Computed values

Calculations on Y2NiPt4Al3 [P-4m2] with r2SCAN meta-GGA yield an E_hull of 88 meV atom⁻¹, a cohesive energy (E_coh) of 5.71 eV atom⁻¹, an electronic DOS g(E_F) of 0.50 per eV per atom, a Sommerfeld constant without mass enhancement of 11.7 mJ/(mol K²), a calculated density of 10.28 g/cm3 and a ΔH_f (incl. SOC) of -1.058 eV atom⁻¹.
Calculations on YNiIrGe2 [P4/nmm] with r2SCAN meta-GGA yield an E_hull of 0.0 meV atom⁻¹, a cohesive energy (E_coh) of 5.54 eV atom⁻¹, an electronic DOS g(E_F) of 0.34 per eV per atom, a Sommerfeld constant without mass enhancement of 4.00 mJ/(mol K²), a calculated density of 9.76 g/cm3 and a ΔH_f (incl. SOC) of -0.803 eV atom⁻¹.
Calculations on Ba2PdPt3Bi4 [P-4m2] with r2SCAN+rVV10 yield an E_hull of 9 meV atom⁻¹, a cohesive energy (E_coh) of 4.44 eV atom⁻¹, an electronic DOS g(E_F) of 0.54 per eV per atom, a Sommerfeld constant without mass enhancement of 12.6 mJ/(mol K²), a calculated density of 11.5 g/cm3 and a ΔH_f (incl. SOC) of -0.618 eV atom⁻¹.
With r2SCAN meta-GGA, we obtain for CuMnGeS4 [Imma] an E_hull of 52 meV atom⁻¹, a cohesive energy (E_coh) of 3.82 eV atom⁻¹, an electronic DOS g(E_F) of 0.34 per eV per atom, a Sommerfeld constant without mass enhancement of 5.53 mJ/(mol K²) and a calculated density of 4.28 g/cm3.
With r2SCAN+rVV10, we obtain for UInTl2S4 [P2/m] an E_hull of 63 meV atom⁻¹, a cohesive energy (E_coh) of 4.19 eV atom⁻¹, an electronic DOS g(E_F) of 0.24 per eV per atom, a Sommerfeld constant without mass enhancement of 4.48 mJ/(mol K²), a calculated density of 7.18 g/cm3 and a ΔH_f (incl. SOC) of -0.940 eV atom⁻¹.
Calculations on PtCa6As2 [P-62m] with r2SCAN+rVV10 yield an E_hull of 57 meV atom⁻¹, a cohesive energy (E_coh) of 3.84 eV atom⁻¹, an electronic DOS g(E_F) of 0.43 per eV per atom, a Sommerfeld constant without mass enhancement of 9.18 mJ/(mol K²), a calculated density of 4.11 g/cm3 and a ΔH_f (incl. SOC) of -0.998 eV atom⁻¹.
Calculations on Ru8ScY3 [R3m] with r2SCAN meta-GGA yield an E_hull of 37 meV atom⁻¹, a cohesive energy (E_coh) of 5.86 eV atom⁻¹, an electronic DOS g(E_F) of 0.86 per eV per atom, a Sommerfeld constant without mass enhancement of 24.4 mJ/(mol K²) and a calculated density of 8.96 g/cm3.
With r2SCAN meta-GGA, we obtain for RhLi2H4 [I4/mmm] an E_hull of 0.0 meV atom⁻¹, a cohesive energy (E_coh) of 3.02 eV atom⁻¹, an electronic DOS g(E_F) of 0.06 per eV per atom, a Sommerfeld constant without mass enhancement of 0.98 mJ/(mol K²) and a calculated density of 3.43 g/cm3.
Calculations on YbOs2 [P63/mmc] with r2SCAN meta-GGA yield an E_hull of 0.0 meV atom⁻¹, a cohesive energy (E_coh) of 6.31 eV atom⁻¹, an electronic DOS g(E_F) of 1.44 per eV per atom, a Sommerfeld constant without mass enhancement of 10.20 mJ/(mol K²), a calculated density of 17.56 g/cm3 and a ΔH_f (incl. SOC) of -0.289 eV atom⁻¹.
With r2SCAN meta-GGA, we obtain for RuMoVNb [F-43m] an E_hull of 39 meV atom⁻¹, a cohesive energy (E_coh) of 6.02 eV atom⁻¹, an electronic DOS g(E_F) of 0.38 per eV per atom, a Sommerfeld constant without mass enhancement of 3.60 mJ/(mol K²) and a calculated density of 9.44 g/cm3.
Calculations on Pt6Zn8Al [R-3] with r2SCAN meta-GGA yield an E_hull of 92 meV atom⁻¹, a cohesive energy (E_coh) of 3.83 eV atom⁻¹, an electronic DOS g(E_F) of 0.36 per eV per atom, a Sommerfeld constant without mass enhancement of 12.6 mJ/(mol K²), a calculated density of 11.89 g/cm3 and a ΔH_f (incl. SOC) of -0.511 eV atom⁻¹.
With r2SCAN meta-GGA, we obtain for CrB-type CoY an E_hull of 17 meV atom⁻¹, a cohesive energy (E_coh) of 4.52 eV atom⁻¹, an electronic DOS g(E_F) of 0.26 per eV per atom, a Sommerfeld constant without mass enhancement of 1.22 mJ/(mol K²) and a calculated density of 5.87 g/cm3.
Calculations on In3Ag2RhLa3 [P-62m] with r2SCAN meta-GGA yield an E_hull of 39 meV atom⁻¹, a cohesive energy (E_coh) of 3.95 eV atom⁻¹, an electronic DOS g(E_F) of 0.83 per eV per atom, a Sommerfeld constant without mass enhancement of 17.55 mJ/(mol K²) and a calculated density of 7.93 g/cm3.
Calculations on Y2RhGeSi [C2/m] with r2SCAN meta-GGA yield an E_hull of 24 meV atom⁻¹, a cohesive energy (E_coh) of 5.51 eV atom⁻¹, an electronic DOS g(E_F) of 0.43 per eV per atom, a Sommerfeld constant without mass enhancement of 5.05 mJ/(mol K²) and a calculated density of 6.33 g/cm3.
Calculations on Zn3IrSr3 [C2/m] with r2SCAN meta-GGA yield an E_hull of 20 meV atom⁻¹, a cohesive energy (E_coh) of 2.71 eV atom⁻¹, an electronic DOS g(E_F) of 0.58 per eV per atom, a Sommerfeld constant without mass enhancement of 9.59 mJ/(mol K²), a calculated density of 5.72 g/cm3 and a ΔH_f (incl. SOC) of -0.278 eV atom⁻¹.
Calculations on Sn2GaMg3 [Cmmm] with r2SCAN meta-GGA yield an E_hull of 119 meV atom⁻¹, a cohesive energy (E_coh) of 2.50 eV atom⁻¹, an electronic DOS g(E_F) of 0.33 per eV per atom, a Sommerfeld constant without mass enhancement of 4.74 mJ/(mol K²), a calculated density of 4.81 g/cm3 and a ΔH_f (incl. SOC) of -0.082 eV atom⁻¹.
With r2SCAN meta-GGA, we obtain for LaRuGeSi [P21/m] an E_hull of 0.0 meV atom⁻¹, a cohesive energy (E_coh) of 5.60 eV atom⁻¹, an electronic DOS g(E_F) of 0.38 per eV per atom, a Sommerfeld constant without mass enhancement of 3.64 mJ/(mol K²) and a calculated density of 7.18 g/cm3.
Calculations on Pt3La4Te [P63/mmc] with r2SCAN meta-GGA yield an E_hull of 21 meV atom⁻¹, a cohesive energy (E_coh) of 5.78 eV atom⁻¹, an electronic DOS g(E_F) of 0.19 per eV per atom, a Sommerfeld constant without mass enhancement of 3.52 mJ/(mol K²), a calculated density of 9.00 g/cm3 and a ΔH_f (incl. SOC) of -1.356 eV atom⁻¹.
Calculations on AlGa2MgSr [I-4m2] with r2SCAN meta-GGA yield an E_hull of 0.0 meV atom⁻¹, a cohesive energy (E_coh) of 2.99 eV atom⁻¹, an electronic DOS g(E_F) of 0.24 per eV per atom, a Sommerfeld constant without mass enhancement of 2.80 mJ/(mol K²) and a calculated density of 4.16 g/cm3.
Calculations on SiTe3 [Pnma] with r2SCAN+rVV10 yield an E_hull of 73 meV atom⁻¹, a cohesive energy (E_coh) of 3.07 eV atom⁻¹, an electronic DOS g(E_F) of 0.07 per eV per atom, a Sommerfeld constant without mass enhancement of 0.64 mJ/(mol K²), a calculated density of 5.12 g/cm3 and a ΔH_f (incl. SOC) of 0.014 eV atom⁻¹.
Calculations on YScAgGa [F-43m] with r2SCAN meta-GGA yield an E_hull of 50 meV atom⁻¹, a cohesive energy (E_coh) of 3.95 eV atom⁻¹, an electronic DOS g(E_F) of 0.58 per eV per atom, a Sommerfeld constant without mass enhancement of 5.44 mJ/(mol K²) and a calculated density of 6.03 g/cm3.
With r2SCAN meta-GGA, we obtain for IrZnSn4 [C2/m] an E_hull of 144 meV atom⁻¹, a cohesive energy (E_coh) of 3.63 eV atom⁻¹, an electronic DOS g(E_F) of 0.42 per eV per atom, a Sommerfeld constant without mass enhancement of 5.88 mJ/(mol K²), a calculated density of 9.41 g/cm3 and a ΔH_f (incl. SOC) of -0.012 eV atom⁻¹.
With r2SCAN meta-GGA, we obtain for GaRuFe2C [P4/mmm] an E_hull of 193 meV atom⁻¹, a cohesive energy (E_coh) of 5.17 eV atom⁻¹, an electronic DOS g(E_F) of 0.81 per eV per atom, a Sommerfeld constant without mass enhancement of 9.55 mJ/(mol K²) and a calculated density of 8.31 g/cm3.
With r2SCAN meta-GGA, we obtain for ZrTiPd4 [Cmcm] an E_hull of 94 meV atom⁻¹, a cohesive energy (E_coh) of 5.12 eV atom⁻¹, an electronic DOS g(E_F) of 0.69 per eV per atom, a Sommerfeld constant without mass enhancement of 9.78 mJ/(mol K²) and a calculated density of 9.76 g/cm3.